Computed values

Formula	Space group	Case	Method	Remark	Result
alpha-alumina	R3̄c, #167	N_O-v_O pair	DFT-r2SCAN	-	trap level E_t − E_v (3+/4+) -0.16 eV; trap level E_t − E_v (2+/3+) -0.01 eV; trap level E_t − E_v (+/2+) 1.17 eV; trap level E_t − E_v (0/+) 3.23 eV; trap level E_t − E_v (-/0) 3.93 eV
melt-quenched amorphous La₀.₄O₀.₆	-	v_La center, site average	DFT-r2SCAN	the same calculation in HSE06 failed its lab check; a learned potential made the glass	trap level E_t − E_v (2-/-) 1.41 eV; trap level E_t − E_v (3-/2-) 0.41 eV; trap level E_t − E_v (3-/-) 0.91 eV
Ga₄Sb₃As	I4̄2m, #121	Mg_Ga center	DD-RSH-CAM	-	trap level E_t − E_v (-/0) 0.02 eV; trap depth E_c − E_t (-/0) 0.92 eV
HZO (HfZrO₄)	Pc, #7	Mg_Hf-Sr_Hf pair, alloy with ordered site occupancy	DFT-HSE06	the host may rearrange around Mg_Hf–Sr_Hf(+2); the host may rearrange around Mg_Hf–Sr_Hf(+1)	trap level E_t − E_v (+/2+) 0.48 eV; trap depth E_c − E_t (+/2+) 5.11 eV
8H-zinc sulfide	-	F_S center, Wyckoff position 2b at (1/3, 2/3, 0.84)	DD-RSH-CAM	-	trap level E_t − E_v (-/+) 3.09 eV; trap depth E_c − E_t (-/+) 1.01 eV
wurtzite GaSb	P63mc	C on Sb's site	DFT-HSE06	-	trap level E_t − E_v (-/0) 0.02 eV; trap depth E_c − E_t (-/0) 0.72 eV
half-Heusler yttrium platinum antimonide	-	Ge_Sb center	DFT-HSE06	-	trap level E_t − E_v (-/0) 0.01 eV; trap depth E_c − E_t (-/0) 0.78 eV
CsTa₃O₁₂Se₂	P3̄m1, #164	Mo_Ta center, Wyckoff position 2d (1/3, 2/3, 0.3)	r2SCAN with HSE06 band edges	further charges may be stable	trap level E_t − E_v (2-/+) 3.11 eV; trap depth E_c − E_t (2-/+) 1.03 eV
yttrium(III) selenide (Y₂Se₃)	Fddd, #70	Br_Se center, Wyck. 16e, frac. coords [0.37, 0.12, 0.12]	DFT-HSE06	-	trap level E_t − E_v (0/+) 2.05 eV; trap depth E_c − E_t (0/+) 0.03 eV
GaCu₂BS₄	I4̄, #82	Si_Ga center	DD-RSH-CAM	further charges may be stable	trap level E_t − E_v (-/+) 2.56 eV; trap depth E_c − E_t (-/+) 0.97 eV; trap level E_t − E_v (3-/-) 3.33 eV; trap depth E_c − E_t (3-/-) 0.20 eV
C6H7N3O3	P212121	N vacancy, site 4a at 0.19 0.93 0.87	DFT-HSE06	-	trap level E_t − E_v (0/+) 0.76 eV; trap depth E_c − E_t (0/+) 4.45 eV; trap level E_t − E_v (-/0) 3.74 eV; trap depth E_c − E_t (-/0) 1.47 eV
BaLa2ZnO5	I4/mcm	N on O's site, site 16l at 0.15 0.65 0.37	DFT-HSE06	-	trap level E_t − E_v (2+/3+) 0.81 eV; trap depth E_c − E_t (2+/3+) 3.84 eV; trap level E_t − E_v (0/2+) 1.15 eV; trap depth E_c − E_t (0/2+) 3.51 eV; trap level E_t − E_v (-/0) 1.68 eV; trap depth E_c − E_t (-/0) 2.97 eV
ZnTbCsSe₃	Cmcm, #63	Mg_Tb center	r2SCAN+rVV10 with HSE06 band edges	further charges may be stable; 4f levels left out	trap level E_t − E_v (-/0) 0.70 eV; trap depth E_c − E_t (-/0) 2.29 eV
MoWSe₄	Cmm2, #35	F_Se center, Wyck. 4e, frac. coords [0, 0.12, 0.33]	DFT-HSE06	-	trap level E_t − E_v (0/+) 0.72 eV; trap depth E_c − E_t (0/+) 0.78 eV
HfCu₂Se₃	C2/m, #12	v_Cu center, atomic position 4i: 0.29, 0, 0.56	DFT-HSE06	-	trap level E_t − E_v (-/0) 0.04 eV; trap depth E_c − E_t (-/0) 1.23 eV
4H-SiC	P63mc	vacancy of Si next to a vacancy of Si	DFT-HSE06	v_Si–v_Si(0) can rearrange into a lower defect; v_Si–v_Si(-1) can rearrange into a lower defect; the host may rearrange around v_Si–v_Si(-1)	trap level E_t − E_v (-/0) 1.66 eV; trap depth E_c − E_t (-/0) 1.48 eV